Computed values

CrWO4 (No. 65), at 600 kelvin by r2SCAN+U → median v_g (heat carriers, highest-κ direction) 3.4 km s⁻¹, median phonon lifetime (heat-carrying modes, κ_max direction) 5.3 ps
CrVMoO7 (No. 2), at 600 kelvin by r2SCAN+U → median phonon group velocity (heat-carrying modes) 2.4 km s⁻¹
P-Cu2MoS4, at 300 kelvin by r2SCAN+rVV10 → median v_g (heat carriers, highest-κ direction) 2.2 km s⁻¹, median phonon lifetime (heat-carrying modes, κ_max direction) 16 ps